{"compound": "Mn2NiO3", "space_group": "P-3m1", "method": "RPBE", "total magnetic moment [μB per formula unit]": 0.00}
{"compound": "B2 MnAu", "method": "r²SCAN", "remark": "not the ground state", "total magnetic moment [μB per formula unit]": 4.35}